Calculated properties

DFT-r2SCAN predicts that Rh2IrPt (space group R-3m) has a partial DOS of Rh 4d states at E$_F$ per eV and Rh atom of 1.30, a partial DOS of Ir 5d states at E$_F$ per eV and Ir atom of 1.08 and a partial DOS of Pt 5d states at E$_F$ per eV and Pt atom of 0.98.